{"compound": "BaCa2MgAu4", "space_group": "#166", "method": "r²SCAN", "remark": "metallic, and in good metals electrons carry most of the heat", "ratio of bulk to shear moduli (K/G)": 4.76, "compressional wave velocity [km/s]": 2.40, "transverse wave speed cT [km/s]": 0.97, "average sound velocity [km/s]": 1.10, "Debye temperature TD [K]": 111, "minimum lattice contribution to the thermal conductivity [W/mK]": 0.28}
{"compound": "NaOH", "space_group": "#57", "method": "r²SCAN", "ratio of bulk to shear moduli (K/G)": 1.65, "compressional wave velocity [km/s]": 5.82, "transverse wave speed cT [km/s]": 3.37, "average sound velocity [km/s]": 3.74, "Debye temperature TD [K]": 526, "minimum lattice contribution to the thermal conductivity [W/mK]": 1.6}
{"compound": "Sc4PtAg3", "space_group": "P4/mmm", "method": "r²SCAN", "remark": "metallic, and in good metals electrons carry most of the heat", "ratio of bulk to shear moduli (K/G)": 2.75, "compressional wave velocity [km/s]": 4.46, "transverse wave speed cT [km/s]": 2.20, "average sound velocity [km/s]": 2.47, "Debye temperature TD [K]": 274, "minimum lattice contribution to the thermal conductivity [W/mK]": 0.68}
{"compound": "Sc2AgZn3", "space_group": "#25", "method": "r²SCAN", "remark": "metallic, and in good metals electrons carry most of the heat", "ratio of bulk to shear moduli (K/G)": 1.91, "compressional wave velocity [km/s]": 4.87, "transverse wave speed cT [km/s]": 2.71, "average sound velocity [km/s]": 3.01, "Debye temperature TD [K]": 344, "minimum lattice contribution to the thermal conductivity [W/mK]": 0.84}
{"compound": "AgCuNiF6", "space_group": "P-31c", "method": "r2SCAN+U", "ratio of bulk to shear moduli (K/G)": 3.54, "compressional wave velocity [km/s]": 4.41, "transverse wave speed cT [km/s]": 2.00, "average sound velocity [km/s]": 2.25, "Debye temperature TD [K]": 287, "minimum lattice contribution to the thermal conductivity [W/mK]": 0.86}
{"compound": "Nd2InGe2", "space_group": "#127", "method": "r²SCAN", "remark": "metallic, and in good metals electrons carry most of the heat", "ratio of bulk to shear moduli (K/G)": 1.79, "compressional wave velocity [km/s]": 4.01, "transverse wave speed cT [km/s]": 2.27, "average sound velocity [km/s]": 2.52, "Debye temperature TD [K]": 257, "minimum lattice contribution to the thermal conductivity [W/mK]": 0.56}
{"compound": "PrPdSn", "space_group": "#62", "method": "r²SCAN", "remark": "metallic, and in good metals electrons carry most of the heat", "ratio of bulk to shear moduli (K/G)": 2.42, "compressional wave velocity [km/s]": 4.01, "transverse wave speed cT [km/s]": 2.07, "average sound velocity [km/s]": 2.31, "Debye temperature TD [K]": 239, "minimum lattice contribution to the thermal conductivity [W/mK]": 0.55}
{"compound": "MgAu2In2", "space_group": "Pmmn", "method": "r²SCAN", "remark": "metallic, and in good metals electrons carry most of the heat", "ratio of bulk to shear moduli (K/G)": 2.91, "compressional wave velocity [km/s]": 3.40, "transverse wave speed cT [km/s]": 1.65, "average sound velocity [km/s]": 1.86, "Debye temperature TD [K]": 200, "minimum lattice contribution to the thermal conductivity [W/mK]": 0.49}
{"compound": "CsY(SeO3)Cl2", "space_group": "#14", "method": "r2SCAN+rVV10", "ratio of bulk to shear moduli (K/G)": 2.01, "compressional wave velocity [km/s]": 3.54, "transverse wave speed cT [km/s]": 1.93, "average sound velocity [km/s]": 2.16, "Debye temperature TD [K]": 221, "minimum lattice contribution to the thermal conductivity [W/mK]": 0.49}
{"compound": "lead chlorapatite (Pb5(PO4)3Cl)", "method": "r²SCAN", "ratio of bulk to shear moduli (K/G)": 1.98, "compressional wave velocity [km/s]": 3.70, "transverse wave speed cT [km/s]": 2.03, "average sound velocity [km/s]": 2.27, "Debye temperature TD [K]": 272, "minimum lattice contribution to the thermal conductivity [W/mK]": 0.70}
{"compound": "V6Ga2N", "space_group": "#139", "method": "r²SCAN", "remark": "metallic, and in good metals electrons carry most of the heat", "ratio of bulk to shear moduli (K/G)": 2.16, "compressional wave velocity [km/s]": 6.54, "transverse wave speed cT [km/s]": 3.50, "average sound velocity [km/s]": 3.91, "Debye temperature TD [K]": 499, "minimum lattice contribution to the thermal conductivity [W/mK]": 1.4}
{"compound": "Mg3Pt2AuGa3", "space_group": "#189", "method": "r²SCAN", "remark": "metallic, and in good metals electrons carry most of the heat", "ratio of bulk to shear moduli (K/G)": 2.74, "compressional wave velocity [km/s]": 3.88, "transverse wave speed cT [km/s]": 1.92, "average sound velocity [km/s]": 2.16, "Debye temperature TD [K]": 250, "minimum lattice contribution to the thermal conductivity [W/mK]": 0.65}
{"compound": "TiPdZnIn", "space_group": "#216", "method": "r²SCAN", "remark": "metallic, and in good metals electrons carry most of the heat", "ratio of bulk to shear moduli (K/G)": 5.11, "compressional wave velocity [km/s]": 4.43, "transverse wave speed cT [km/s]": 1.75, "average sound velocity [km/s]": 1.98, "Debye temperature TD [K]": 232, "minimum lattice contribution to the thermal conductivity [W/mK]": 0.68}
{"compound": "TiCuSi", "space_group": "#189", "method": "r²SCAN", "remark": "metallic, and in good metals electrons carry most of the heat", "ratio of bulk to shear moduli (K/G)": 1.52, "compressional wave velocity [km/s]": 7.09, "transverse wave speed cT [km/s]": 4.20, "average sound velocity [km/s]": 4.65, "Debye temperature TD [K]": 579, "minimum lattice contribution to the thermal conductivity [W/mK]": 1.5}
{"compound": "SbOF3", "space_group": "#2", "method": "r2SCAN+rVV10", "ratio of bulk to shear moduli (K/G)": 2.16, "compressional wave velocity [km/s]": 3.12, "transverse wave speed cT [km/s]": 1.67, "average sound velocity [km/s]": 1.86, "Debye temperature TD [K]": 223, "minimum lattice contribution to the thermal conductivity [W/mK]": 0.58}
{"compound": "CaMg2In", "space_group": "F-43m", "method": "r²SCAN", "remark": "metallic, and in good metals electrons carry most of the heat", "ratio of bulk to shear moduli (K/G)": 1.63, "compressional wave velocity [km/s]": 4.54, "transverse wave speed cT [km/s]": 2.64, "average sound velocity [km/s]": 2.93, "Debye temperature TD [K]": 299, "minimum lattice contribution to the thermal conductivity [W/mK]": 0.64}